HSE06 + spin-orbit coupling gives positive charge carriers (holes) in ZnIn2SnO6 [R3] a largest ratio of power factor to scattering time at 300 K of 33 ×10¹⁰ W/(m K² s), a largest ratio of power factor to scattering time at 600 K of 37 ×10¹⁰ W/(m K² s) and a largest ratio of power factor to scattering time at 900 K of 38 ×10¹⁰ W/(m K² s).